{"formula": "HfO2", "case": "Ti migration by the interstitial mechanism, monoclinic, charge +2", "xc": "RPA+ on r2SCAN's orbitals", "remark": "If the spin changes on the way, to 2 unpaired electrons, the barrier in r2SCAN could be as low as 2.66 eV; If the spin changes on the way, to 2 unpaired electrons, the barrier in HSE06 could be as low as 2.61 eV; this method missed its lab check", "migration energy along the [1 0 1] direction [eV]": 2.95}
{"formula": "AlN", "case": "tin–vacancy pair moving on the aluminum sublattice, charge state -2", "xc": "RPA+ on r2SCAN's orbitals", "remark": "this method missed its lab check", "hopping barrier within the (0 0 1) plane [eV]": 2.72}